First-principles data

C₄H₁₂CuN₁₀O₂ (P2₁/c) by HSE06 hybrid DFT → theoretical minimum direct band gap 4.25 eV
Ho₃NSe₃ (C2/c) by r2SCAN meta-GGA → electron m* at 4° relative to the a–b plane normal 0.37 m_0, electron effective mass me* along the b direction 0.58 m_0, me* at 4° from a 0.85 m_0
La₂Cu₂Al (P4/mbm) by r2SCAN meta-GGA → bandwidth of hyperbolic dispersion 0.00 eV, average interband contribution to Im(ε) in the 800–2500 nm range 43
Ge₂Sb₂Se₅ (P3̄m1), P3̄m1 ordering, 14% unlike pairs by MACE-MPA-0 (machine-learned potential) (remark: doubtful: it includes the strain energy of another functional's geometry) → energy per atom referenced to the P3̄m1-ordered phase with 29% unlike pairs 18.11 meV per atom
TiCuP (Pnma) by r2SCAN meta-GGA → abs. cross section per particle volume (small sphere in water, 400–700 nm) 14 μm²/μm³, abs. cross section per particle volume (small sphere in water, 700–1350 nm) 5.6 μm²/μm³
Na₃Ta₂NbN₆ (C2/m) by r2SCAN meta-GGA → formation energy relative to the convex hull 5 meV per atom, energy of cohesion 5.60 eV per atom, mass density 7.07 g/cm³, ΔEf with SOC -1.070 eV per atom
Mn₂GaAl (P4/mmm) by r2SCAN meta-GGA → worst-axis ρ0λ 27.6 ×10⁻¹⁶ Ω m²
WC-type tantalum monocarbide (P6̄m2), shear strain of +2.25% between the [112̄0] and [11̄00] directions by HSE06 hybrid DFT → density of states within about 0.2 eV of the Fermi energy 0.659 states/eV per atom, ⟨vF⟩ 4.433 10⁵ m/s, strain-induced change in total energy 3.561 meV per atom, shear stress component 4.383 GPa